| Compound | Symmetry | System | Method | Remark | Result |
|---|---|---|---|---|---|
| BiMg₂O₂(PO₄) | Pnma, No. 62 | Mg-on-Bi antisite defect, at the chemical potential limit most favorable to the defect | r2SCAN with HSE06 band edges | - | formation energy with Fermi level in mid gap 1.19 eV |
| VNi14As | P4/mmm | - | r²SCAN | - | field gradient Vzz (V) -1.02 ×10²¹ V/m²; field gradient's asymmetry (V) 0.00; quadrupole coupling size (V) 1.29 MHz; highest NQR line (V) 0.276 MHz; field gradient Vzz (As) -0.74 ×10²¹ V/m²; field gradient's asymmetry (As) 0.00 |
| AlSiS₃ | P-31m, No. 162 | at the lattice parameters of InSiS₃ | r2SCAN+D3(BJ) | - | lowest optical phonon at the zone centre (negative if imaginary) 133.6 cm⁻¹ |
| Ba2Zn2GeSi | P4mm | - | r²SCAN | - | electrons per atom (filled shells, Ge 4p) 4.2; band centre from the Fermi level (filled shells, Ge 4p) -2.03 eV; electrons per atom (filled shells, Si 3p) 4.1; band centre from the Fermi level (filled shells, Si 3p) -2.13 eV |
| SrSiN2 | P21/c | P on Si's site | r2SCAN with HSE06 band edges | further charges may be stable | transition level above valence band (+1/-1) 3.11 eV; transition level below conduction band (+1/-1) 0.97 eV |
| Fr2NaSb | P63/mmc | - | r2SCAN+rVV10 | - | electrons per atom (filled shells, Sb 5s) 1.8; band centre from the valence band top (filled shells, Sb 5s) -7.17 eV; electrons per atom (filled shells, Sb 5p) 4.7; band centre from the valence band top (filled shells, Sb 5p) -0.39 eV |
| CuGa₂AsS₂ | I-4m2, No. 119 | electrons as charge carriers | HSE06 with spin–orbit coupling | - | highest power factor over relaxation time (with a coefficient of at least 100 microvolt per K, 900 K) 8.6 ×10¹⁰ W/(m K² s) |
| KOsCl₆ | R-3, No. 148 | - | r2SCAN+rVV10 | - | mean spins with what they induce (Os) 3 μB |
| BaIn₆Sn₂ | P4/mmm, No. 123 | - | r²SCAN | - | unscreened plasma energy of free electrons 4.87 eV; least unscreened plasma energy over polarisations 4.61 eV; lowest plasmon 10.93 eV; plasmonic quality −ε1/ε2 at 633 nm 0.87; sunlight absorbed by an opaque piece 23 %; daylight through a 10 nm film 16 % |
| Cs₃U₂SCl₁₀ | I4/mmm, No. 139 | - | r2SCAN+U | - | mean Bader charge (Cs) 0.90 e; mean Bader charge (U) 2.42 e; mean Bader charge (S) -0.93 e; mean Bader charge (Cl) -0.66 e |
| LaPtSb | P3m1, No. 156 | - | BEEF-vdW | - | density of states within about 0.2 eV of the Fermi level 0.387 states/eV per atom; mean Fermi velocity 3.513 10⁵ m/s; Drude plasma energy (mean over directions) 2.406 eV; Drude plasma energy (in the basal plane) 2.519 eV; Drude plasma energy (along c) 2.165 eV; resistivity times mean free path, ρλ (mean over directions) 34.59 10⁻¹⁶ Ω m² |
| Nb₂V₂GeSi | P4mm, No. 99 | - | r²SCAN | - | unscreened plasma energy of free electrons 3.34 eV; least unscreened plasma energy over polarisations 3.17 eV; lowest plasmon 20.13 eV; sunlight absorbed by an opaque piece 42 %; daylight through a 10 nm film 18 %; width of hyperbolic range 0.00 eV |
| vanadium monoxide | P4/nmm, No. 129 | +0.75% shear, axes [100] and [001] | GGA-PBEsol | - | lowest optical phonon at the zone centre (negative if imaginary) 175.3 cm⁻¹ |
| CaAu2Ge | Pnma | - | r²SCAN | - | permittivity at 633 nm (ε1) 0.86; permittivity at 633 nm (ε2) 11 |
| Na2UF8 | I4/mmm | F vacancy | r2SCAN with HSE06 band edges | - | zero phonon line (hole capture at charge 0) 3.20 eV; relaxation energy (hole capture at charge 0) 1.13 eV; mean phonon energy (hole capture at charge 0) 60 meV; lower bound on the Huang Rhys factor (hole capture at charge 0) 18.9; classical barrier to nonradiative capture (hole capture at charge 0) 0.94 eV; emission peak if radiative (hole capture at charge 0) 2.06 eV |
| Rb8I3BrCl4 | R-3m | - | HSE | - | calculated band gap with spin-orbit coupling 4.68 eV |
| Sr₄Ta₂PN₅ | P1, No. 1 | short dopant–dopant distance | r²SCAN | - | interaction energy of the pair (negative for attraction) -0.649 eV |
| YSbI₆ | C2, No. 5 | - | r2SCAN+rVV10 | - | energy above hull 3 meV/atom; cohesive energy 2.97 eV/atom; density 4.79 g/cm³; formation energy with spin-orbit coupling -0.974 eV/atom |
| Rb4K2AsP | C2/m | - | GGA-PBEsol | - | density of states within about 0.4 eV of the Fermi level 0.754 states/eV per atom; energy of mixing from Rb2KAs and Rb2KP in the P63/mmc structure 0.724 meV/atom |
| CaIr₂Sb₂ | P4/nmm, No. 129 | - | r²SCAN | - | calculated band gap with spin-orbit coupling 0.00 eV |
| 6R-tantalum diselenide | - | Ge substitutional on Se (site 1 of 4), substitution level 1/16 | r2SCAN+D3(BJ) | doubtful: the cells may differ in a second way, such as a distortion that only some of them made, so their differences needn't come from the stated change | density of states within about 0.4 eV of the Fermi level 0.474 states/eV per atom |
| CaLa₂Te₄ | I-42d, No. 122 | valence-band holes | HSE06 with spin–orbit coupling | - | highest power factor over relaxation time (300 K) 5.2 ×10¹⁰ W/(m K² s); highest power factor over relaxation time (600 K) 17 ×10¹⁰ W/(m K² s); highest power factor over relaxation time (900 K) 26 ×10¹⁰ W/(m K² s) |
| Rh₇Al | Fm-3m, No. 225 | - | r²SCAN | - | field gradient Vzz (Al) 0.00 ×10²¹ V/m² |
| Zr₂Zn₃Ge | Pmm2, No. 25 | - | LDA (VWN) | - | density of states within about 0.2 eV of the Fermi level 0.449 states/eV per atom |